{"compound": "orthorhombic LaPdAg", "space_group": "Pmma", "method": "r2SCAN", "energy above hull (E_hull) [meV per atom]": 51, "atomization energy per atom [eV atom⁻¹]": 4.22, "N(EF) [per eV per atom]": 0.60, "band value of the electronic specific heat coefficient [mJ/(mol K²)]": 4.26, "ρ_calc [g/cm^3]": 8.24}